Calculated properties

compound, space group, functional, conventional cell volume [Å³], number of atoms in the cell
PdCs2S2, "Immm, No. 71", DFT (PBEsol), 280.1, 10